DFT-PBEsol predicts that Mg$_{4}$Y$_{6}$AlZn (P2/m) (superlattice, 1/1 stacking) has a heat of formation of -0.19 eV per atom.

MACE-MPA-0 (machine-learned potential) predicts that Cd2Hg3SSe4 (R3m) has a heat of formation of -0.37 eV per atom.

r2SCAN+D3(BJ) gives CuInSb (I4mm) a heat of formation of 0.20 eV per atom.

DFT-r2SCAN gives Ag$_{2}$ScInS$_{4}$ (P222$_{1}$) (superlattice, 2/2 stacking) a heat of formation of -0.94 eV per atom.

r2SCAN+U gives CoGa$_{2}$O$_{5}$ (C2/m) a heat of formation of -1.64 eV per atom.

DFT-HSE06 gives Y$_{3}$C (Immm) (remark: doubtful: it includes the strain energy of another functional's geometry) a heat of formation of -0.26 eV per atom.

DFT-r2SCAN gives K$_{3}$NbO$_{2}$S$_{2}$ (Fmm2) a heat of formation of -1.96 eV per atom.

DFT-r2SCAN predicts that TiW (P2$_{1}$/m) has a heat of formation of 0.01 eV per atom.